First-principles data

V8MoCr2 [C2/m], double counting: fixed, bands: r2scan, kelvin: 600 by r2SCAN+DMFT at 600 K with a fixed double counting, paramagnetic -> band gap of the paramagnetic state from DMFT 0.0 eV, correlation-induced mass enhancement calculated with DMFT 1.20, electronic specific heat coefficient γ per formula unit from dynamical mean-field theory 33.7 mJ/(mol K²), largest long-lived local moment along one axis in paramagnetic DMFT 0.20 Bohr magnetons, largest equal-time local moment along one axis in DMFT 1.89 Bohr magnetons